Computed values

Q: What does r2SCAN give for Cu₂HgMgSn₂ (space group P-4m2)?
A: The net magnetic moment is 0.00 μB per formula unit.